Calculated properties

Calculations on SrSiH in R3̄m with r2SCAN yield a principal EFG component Vzz at the H site of -0.01 ×10²¹ V/m².
With MN15-L, we obtain for an O_B center (site 1 of 3) in BaYB₁₂ in P4/mmm (1 out of 24) a density of states within about 0.4 eV of the Fermi energy of 0.069 states/eV per atom.
Calculations on Ag on K's site in K2AgSb3O9 in Pn-3 (in the growth that favours it most) with r²SCAN with HSE06 band edges yield a ΔEf(q = 0) with the Fermi energy at the VBM of 0.28 eV.
With r²SCAN+SOC, we obtain for RhPt₂Cu₄Ni in I4/mmm (biaxial ε∥ = -1%, (001) plane) a density of states within about 0.2 eV of the Fermi energy of 1.189 states/eV per atom, an energy relative to the unstrained structure of 1.497 meV/atom and a direction-averaged in-plane stress σip (positive for tension) of -1.810 GPa.
With HSE06, we obtain for KNbO3 in Amm2 a calculated minimum vertical band gap of 4.360 eV.
With r2SCAN, we obtain for Y12Fe6In in Im-3 a stiffness coefficient c11 of 87.4 GPa, a stiffness coefficient c12 of 37.0 GPa and a stiffness coefficient c44 of 31.3 GPa.
With r2SCAN, we obtain for Sc₂RuP in Amm2 a principal EFG component Vzz at the Ru site of 5.82 ×10²¹ V/m², a η of the EFG at Ru of 0.95, a Ru quadrupolar coupling constant CQ (absolute value) of 64.8 MHz, a Ru NQR frequency ν_NQR (highest line) of 17.3 MHz, a principal EFG component Vzz at the P site of -2.25 ×10²¹ V/m² and a η of the EFG at P of 0.01.
Calculations on Ca3Zn3BiP2H3 in R3 with PBEsol+D3 yield a conduction-band effective mass of 0.44 m_0.
With r²SCAN+rVV10 and r²SCAN, we obtain for Se₂F in P1 (remark: signs depend on the cell's orientation) an e11 of 0.17 C/m², an e12 of 0.10 C/m², an e13 of 0.38 C/m², an e14 of 0.10 C/m², an e15 of -0.12 C/m² and an e16 of 0.04 C/m².
With r2SCAN, we obtain for MnNi3S4 in P-43m a V/N of 16.6 A^3/atom.
Calculations on nickel perrhenate in P3̄m1 (biaxial ε∥ = +2%, (0001) plane) with rVV10 yield a largest atomic spin magnetic moment of 1.634 Bohr magnetons, an energy relative to the unstrained structure of 3.380 meV/atom and a direction-averaged in-plane stress σip (positive for tension) of 1.732 GPa.
Calculations on Ba₃AlSb₃ in Cmce with DD-r²SCANH with spin-orbit coupling yield a difference between the lowest direct and fundamental band gaps (E_dir − Eg) in DD-r2SCANH of 0.00 eV.
With r2SCAN, we obtain for Sc₂Mg₂Ag₂AuTl in P4̄m2 a calculated band-gap energy of 0.00 eV.
With r2SCAN, we obtain for FeAlAm₃S₇ in P6₃ an occupation n_3p per S atom of 4.6 and a S 3p-band center vs. EF (occupied states) of -2.94 eV.
With r²SCAN+rVV10, we obtain for BiIn₄Te₃ in I4/mmm a G of 22.3 GPa, an E-modulus of 58.2 GPa, a Poisson's ratio ν of 0.31, a ρ of 7.35 g cm⁻³, a B of 50.5 GPa and a universal anisotropic index of 0.66.
With HSE06, we obtain for Y₅AgSe₈ in I4̄ a formation energy of -1.90 eV per atom.
With r2SCAN, we obtain for Ba₂Ti₃Ir₄O₁₈ in P2₁/c a magnetization M of 0.00 μB per atom.
Calculations on RbPbYCl6 in P-31c with r²SCAN+rVV10 yield an ab-plane effective electron mass of 3.2 m_0 and an electron effective mass along [001] of 3.2 m_0.
Calculations on Mg_Ga-P_N in wurtzite gallium nitride in P6₃mc with HSE06 (remark: Mg_Ga–P_N(+5) may not be converged; Mg_Ga–P_N can rearrange into a lower defect) yield a total magnetisation (charge state +5) of 0 Bohr magnetons.
With r²SCAN + SOC, we obtain for niobium titanium phosphate in R3c a valence-band spin splitting of 0.00 meV and a conduction-band spin splitting Δc of 5 meV.
With r²SCAN+rVV10, we obtain for La₄BiAsSe₂ in P2/m a 5d-projected local density of states at the Fermi level per eV per lanthanum atom of 0.62, a 4f-projected local density of states at the Fermi level per eV per lanthanum atom of 0.12, a 6s-projected local density of states at the Fermi level per eV per bismuth atom of 0.001, a 6p-projected local density of states at the Fermi level per eV per bismuth atom of 0.11, a 4s-projected local density of states at the Fermi level per eV per arsenic atom of 0.002 and a 4p-projected local density of states at the Fermi level per eV per arsenic atom of 0.071.
Calculations on Hf₂Mo₂C₃ in C2/m with r2SCAN yield a stiffness coefficient c44 of 140 GPa, a stiffness coefficient c55 of 80.1 GPa, a stiffness coefficient c66 of 195 GPa, a stiffness coefficient c15 of 48.4 GPa, a stiffness coefficient c25 of -0.6 GPa and a stiffness coefficient c35 of 51.0 GPa.
With r²SCAN with HSE06 band edges, we obtain for a Znᵢ center in minrecordite CaZn(CO₃)₂ (remark: further charges may be stable) a double donor level (2+/+) above Ev of 3.21 eV, a double donor level (2+/+) below Ec of 2.97 eV, a donor level (+/0) above Ev of 4.11 eV and a donor ionization energy (+/0) of 2.07 eV.
With r²SCAN+rVV10, we obtain for Pbcn W2C(101) on Pm-3m CoAl(111) an interfacial work of separation of 5.26 J m⁻², a smallest cross-interface atomic separation of 1.94 angstrom and a contact potential Vc of -0.222 eV.